With r2SCAN + spin-orbit coupling, we obtain for BaSbF5 (space group Pbcm) a valence-band spin-splitting energy of 0.00 meV, a VB spin-splitting coefficient α of 0.00 eV Å, a conduction-band spin splitting of 0.00 meV and a conduction-band spin-splitting coefficient α of 0.00 eV Å.
Calculations on orthorhombic RhCu<sub>2</sub>Al<sub>4</sub> (space group Cmmm, orthorhombic) with LDA yield a mean density of states in a window of roughly ±0.2 eV centred on E<sub>F</sub> of 0.243 states/eV per atom.
With r2SCAN+rVV10, we obtain for trigonal CsAgPdBr<sub>6</sub> (space group P312, trigonal) a m* of holes parallel to the (001) plane of 11 m0 and a m<sub>h</sub>* along c of 12 m0.
Calculations on CaPd2Sn3 (space group C2/m) with r2SCAN yield a ρλ along the worst axis of 34.2 ×10⁻¹⁶ Ω m².
With r2SCAN+SOC, we obtain for orthorhombic Ag<sub>3</sub>Au<sub>5</sub> (space group Amm2, orthorhombic) a calculated E<sub>gap</sub> of 0.00 eV.
With r2SCAN, we obtain for orthorhombic LaCoAl<sub>3</sub> (space group Pnma, orthorhombic) a mass per unit volume of 4.99 g/cm^3.
Calculations on hexagonal La<sub>3</sub>AlVSe<sub>7</sub> (space group P6<sub>3</sub>, hexagonal) with r2SCAN+rVV10 yield a La RMS displacement per axis at 0 K of 0.038 Å, an Al RMS displacement per axis at 0 K of 0.051 Å, a V RMS displacement per axis at 0 K of 0.045 Å and a Se RMS displacement per axis at 0 K of 0.043 Å.
With r2SCAN+rVV10, we obtain for monolayer InSe on TiC(100) a work of separation without relaxation of 0.361 J/m^2, a vertical distance between the monolayer and the surface of 3.21 Å, a contact work function of 4.64 eV and an E<sub>vac</sub>(with sheet) − E<sub>vac</sub>(without sheet) of -0.0330 eV.
With HSE06+D3, we obtain for orthorhombic P<sub>4</sub>O<sub>3</sub> (space group Pnma, orthorhombic) a calculated minimum vertical gap between the valence and conduction bands of 2.94 eV, a mass per unit volume of 2.35 g/cm^3 and a formation energy with respect to competing phases of 323 meV/atom.
Calculations on D024 TiPd3 (space group P63/mmc) with r2SCAN+rVV10 yield a mean density of states in a window of roughly ±0.4 eV centred on E<sub>F</sub> of 0.436 states/eV per atom.
Calculations on rhombohedral rubidium iodate (space group R3m, rhombohedral) with r2SCAN yield a phonon cutoff frequency of 807 1/cm, a highest zone-centre LO frequency of 807 1/cm, a centroid of the phonon DOS of 273 1/cm, a Θ<sub>D</sub> from the first moment of the phonon DOS of 524 K, a maximum phonon gap of 343 1/cm and a ZPE of 50.8 meV/atom.
Calculations on Mn5Ga (space group Cmmm) with r2SCAN yield a second-order elastic constant C<sub>11</sub> of 146 GPa, a second-order elastic constant C<sub>12</sub> of 68.7 GPa, a second-order elastic constant C<sub>13</sub> of 36.8 GPa, a second-order elastic constant C<sub>22</sub> of 108 GPa, a second-order elastic constant C<sub>23</sub> of 69.2 GPa and a second-order elastic constant C<sub>33</sub> of 146 GPa.
With r2SCAN+U, we obtain for monoclinic Ca<sub>3</sub>Co<sub>2</sub>O<sub>6</sub> (space group C2/c, monoclinic) an average Bader volume of Ca of 11.1 Å^3, an average Bader volume of Co of 7.9 Å^3 and an average Bader volume of O of 12.3 Å^3.
With r2SCAN+SOC, we obtain for tetragonal VWMoPd (space group P4/nmm, tetragonal) a mean density of states in a window of roughly ±0.4 eV centred on E<sub>F</sub> of 0.683 states/eV per atom.
With r2SCAN, we obtain for Ca4MgAl2Si3O14 (space group P1) a highest LO frequency of the IR-active modes of 1083 1/cm.
With r2SCAN, we obtain for Sc5ZnGa4 (space group P4/mmm) an interband ε<sub>2</sub> at 0.5 eV of 13, an interband ε<sub>2</sub> at 0.75 eV of 17, an interband ε<sub>2</sub> at 1 eV of 22, an interband ε<sub>2</sub> at 1.25 eV of 38, an interband ε<sub>2</sub> at 1.5 eV of 38 and an interband ε<sub>2</sub> at 2 eV of 25.